Computed values

At the r2SCAN level, monoclinic NaSnF₅ in C2/c, No. 15 shows a net magnetic moment of 0.00 μB per formula unit.
According to r2SCAN, orthorhombic YAlO₃ in Cmcm, No. 63 has a net magnetisation per formula unit of 0.00 μB.
At the r2SCAN level, tetragonal Mn₄AlZn₃ in I4/mmm, No. 139 (remark: another spin order may be lower) shows a total spin moment per formula unit of 13.14 μB.
At the SCAN+rVV10 level, MnCoNi2 in P4/mmm (remark: doubtful: it relaxed to a cell whose proportions differ from the given one's by over 8%) shows a total magnetic moment of 6.85 μB/formula unit.
At the r2SCAN level, hexagonal YNi₄In in P6₃mc, No. 186 shows a total spin moment of 0.00 μB per formula unit.
According to r2SCAN, orthorhombic RuNb₁₅N₁₆ in Fmm2, No. 42 (remark: the magnetic order is undecided) has a total spin moment of 0.00 μB per formula unit.
At the r²SCAN+rVV10 level, tetragonal Pr₄BiTe₃ in I4/mmm, No. 139 (remark: 4f moments left out) shows a total spin moment of 0.00 μB/formula unit.
At the r2SCAN level, orthorhombic LuCuSnS₃ in Cmcm, No. 63 shows a magnetic moment of 0.00 μB/formula unit.
At the r²SCAN+rVV10 level, tetragonal Sr₃PuTe₄ in P4/mmm, No. 123 shows a magnetic moment of 0.00 μB/formula unit.
At the r2SCAN level, orthorhombic Ca₅Ge₂As₆ in Pbam, No. 55 shows a total spin moment of 0.00 μB/formula unit.
At the r2SCAN level, tetragonal TlSr₄Al₂O₉ in I4/mmm, No. 139 shows a total spin moment per formula unit of 0.46 μB.
According to r2SCAN, rhombohedral Ag₃Sn₄ in R3̄m, No. 166 has a magnetic moment of 0.00 μB/formula unit.
At the r²SCAN+rVV10 level, Ca2SBr2 in R-3m shows a magnetic moment of 0.00 μB/formula unit.
According to r2SCAN, rhombohedral Th₂SnTe in R3̄m, No. 166 has a magnetic moment per formula unit of 0.00 μB.
At the PBE level, Ce3Ga3Ge2O10S3 in P-62c shows a magnetic moment of 3.00 μB per formula unit.
According to r2SCAN, tetragonal NaSr₂Ni₄Al₂Si₂ in P4/mmm, No. 123 has a magnetic moment of 0.00 μB per formula unit.